Q: What does r²SCAN+D3(BJ) give for Ga2SbN2As (#156)?
A: The enthalpy of formation is 0.1 eV/atom.

Task: estimate the DFT (LDA) result for Sc4SSeTe4 (#6) (remark: doubtful).
Answer: electron band mass 0.45 mₑ

Q: What does HSE06 + spin-orbit coupling give for BaAgBiSe3 (#11)?
A: The ratio of electrical conductivity to relaxation time along the highest-conductivity axis at 600 K without doping is 0.0014 ×10¹⁸ per Ω m s, the ratio of electrical conductivity to relaxation time along the highest-conductivity axis at 900 K without doping is 0.054 ×10¹⁸ per Ω m s, the undoped conductivity-to-relaxation-time ratio in the second most conductive principal direction at 600 K is 0.00039 ×10¹⁸ per Ω m s, the undoped conductivity-to-relaxation-time ratio in the second most conductive principal direction at 900 K is 0.014 ×10¹⁸ per Ω m s, the intrinsic conductivity per relaxation time σ/τ at 600 K along the least conductive axis is 2.2e-05 ×10¹⁸ per Ω m s and the intrinsic conductivity per relaxation time σ/τ at 900 K along the least conductive axis is 0.00094 ×10¹⁸ per Ω m s.

Q: What does r²SCAN+rVV10 give for BiCrSe3 (#11)?
A: The E above hull is 60 meV/atom, the cohesive energy of the solid is 3.46 eV/atom, the ρ is 6.61 g/cm^3 and the ΔH_f (incl. SOC) is -0.535 eV/atom.

Task: estimate the DFT (r2SCAN) result for barium hexafluorostannate (#67) (remark: has imaginary modes).
Answer: frequency of the most unstable phonon mode -24 1/cm, maximum phonon frequency 590 1/cm and highest LO phonon frequency at Γ 588 1/cm

Task: estimate the hybrid DFT (HSE06) result for Li on Pb's site in galena (PbS) (Fm-3m).
Answer: ε(−1/0) − E_v 0.00 eV and E_c − ε(−1/0) 0.81 eV

Task: estimate the GW (G0W0@r²SCAN) result for BiRhSe (#198).
Answer: quasiparticle residue at the top of the valence band 0.76 and QP weight at the CBM 0.74

Task: estimate the DFT (r2SCAN) result for Pd8AuBi2 (#12).
Answer: CIELAB lightness L* 82, a* 0.00, CIELAB b* 3 and C* 3

Task: estimate the DFT (r2SCAN) result for B2AsBi (#115).
Answer: mean atomic volume 17 A^3/atom

Task: estimate the DFT (r2SCAN) result for Nb12InAl3 (#47) (-0.75% uniaxial strain along [010]).
Answer: longest Nb bond length in the first coordination shell 3.268 Å and mean transverse strain ε_trans 0.251 %

Q: What does hybrid DFT (HSE06) give for C17H15NO3 (#2)?
A: The theoretical band gap is 3.1 eV.

Q: What does DFT (r2SCAN) give for CsPtGe (Cmce)?
A: The magnetic moment is 0.0 Bohr magnetons per atom.

Q: What does DFT (r2SCAN) give for Y3AgGeS7 (#173)?
A: The vib. free energy (50 K) is 37 meV/atom, the vib. free energy (100 K) is 34 meV/atom, the vib. free energy (200 K) is 17 meV/atom, the vib. free energy (298 K) is -10 meV/atom, the vib. free energy (600 K) is -134 meV/atom and the vib. free energy (1000 K) is -358 meV/atom.

Q: What does DFT (r2SCAN) give for Cu3In2Cr4Se12 (#12)?
A: The ⟨q_Bader⟩(Cu) is 0.52 e, the ⟨q_Bader⟩(In) is 1.21 e, the ⟨q_Bader⟩(Cr) is 1.26 e and the ⟨q_Bader⟩(Se) is -0.75 e.

Task: estimate the DFT (r2SCAN) result for Eu4N2HBr (#166).
Answer: quadrupole asymmetry parameter for bromine 0.00, magnitude of the Br quadrupole coupling constant 76.5 MHz and maximum bromine nuclear quadrupole resonance (NQR) frequency 38.2 MHz

Task: estimate the r²SCAN+rVV10 result for MgSb4Te7 (#164) (at 300 K).
Answer: third-order force as a percentage of the second-order force for classical thermal displacements 21, percentage contribution of four-phonon processes to the scattering of heat-carrying phonons 8 and percentage contribution of tunneling to thermal conductivity 15

Task: estimate the DFT (r2SCAN) result for RbHf4N5 (P-6m2).
Answer: magnetic moment 0.0 Bohr magnetons per atom

Task: estimate the vdW-DF3-opt2 result for NbTeS4 (P21/c).
Answer: mean atomic volume 23 A^3/atom

Task: estimate the hybrid DFT (HSE06) result for a B_Ga-O_As pair in ZB gallium arsenide (remark: B_Ga–O_As(-3) has rearranged away from the named sites; shallow levels aren't counted).
Answer: lowest stable net charge -3 e

Q: What does DFT (r2SCAN) give for Ni5Pd2Pt2 (#12)?
A: The density of states at the Fermi energy is 1.09 per eV per atom.

Q: What does hybrid DFT (HSE06) give for In4Al2N5As (#156) (on the lattice of In4Ga2N5As)?
A: The theoretical band gap is 0.0 eV.

Q: What does r²SCAN+U+rVV10 give for sarcopside-type Ni3(PO4)2 (P21/c)?
A: The K_0 is 117 GPa.

Task: estimate the DFT (r2SCAN) result for AcAgOS (P4/nmm).
Answer: average atomic basin volume of silver from Bader analysis 18.9 Å3, average atomic basin volume of actinium from Bader analysis 22.6 Å3, average atomic basin volume of oxygen from Bader analysis 13.9 Å3 and average atomic basin volume of sulfur from Bader analysis 25.0 Å3

Task: estimate the HSE06 + spin-orbit coupling result for AgAlSiTe4 (#82).
Answer: undoped Seebeck coefficient at 900 K in the density-of-states scattering model -532 uV/K

Task: estimate the r²SCAN + spin-orbit coupling result for electrons in BaSn2O3 (C2/c).
Answer: S at carrier concentration 1e+18 cm⁻³ and T = 300 K -581 uV/K, S at carrier concentration 1e+19 cm⁻³ and T = 300 K -383 uV/K, S at carrier concentration 1e+20 cm⁻³ and T = 300 K -186 uV/K and S at carrier concentration 1e+21 cm⁻³ and T = 300 K -32 uV/K

Q: What does r²SCAN+rVV10 give for Ru2Pd3Sb5 (#11)?
A: The ρ is 9.74 g/cm^3, the signed distance to the hull of all other phases (positive above) is 35 meV/atom, the cohesive energy of the solid is 4.40 eV/atom and the density of states at the Fermi level is 0.46 per eV per atom.

Q: What does DFT (r2SCAN) give for Ca3AsBr3 (#221)?
A: The ρ is 3.47 g/cm^3, the signed distance to the hull of all other phases (positive above) is 6 meV/atom and the cohesive energy of the solid is 3.92 eV/atom.

Task: estimate the r²SCAN with HSE06 band edges result for the Li_Sr defect in SrVO2(SeO3)F (#61) (remark: further charges may be stable).
Answer: ε(−1/+1) − E_v 1.24 eV and E_c − ε(−1/+1) 3.24 eV

Task: estimate the DFT (r2SCAN) result for BaErCuS3 (#63) (at 600 K).
Answer: lattice thermal conductivity 1.4 W m-1 K-1, κ_lat without phonon-isotope scattering 1.4 W m-1 K-1, lattice thermal conductivity at a grain size of 100 nm 1.2 W m-1 K-1, phononic thermal diffusivity 0.76 mm²/s, isochoric heat capacity per unit volume 1.79 MJ/(m³ K) and heat-capacity-weighted anharmonic phonon linewidth as a percentage of frequency 4.5

Q: What does DFT (r2SCAN) give for Ca2Au2Sn (#71)?
A: The Au 5d orbital occupancy per atom is 9.8, the centroid of the occupied Au 5d PDOS (E_F = 0) is -4.92 eV, the Sn 5s orbital occupancy per atom is 1.7, the centroid of the occupied Sn 5s PDOS (E_F = 0) is -7.33 eV, the Sn 5p orbital occupancy per atom is 3.8 and the centroid of the occupied Sn 5p PDOS (E_F = 0) is -2.34 eV.

Task: estimate the DFT (r2SCAN) result for SrIrO3 (#167).
Answer: mean local plus induced spin moment per Ir atom 0.99 Bohr magnetons

Q: What does r²SCAN+rVV10 with HSE06 band edges give for a film of I4_1/amd Mg2NF(001) on R-3m Ba2NF(10-14)?
A: The valence band step from Ba2NF to Mg2NF is -0.522 eV and the conduction band step from Ba2NF to Mg2NF is 1.31 eV.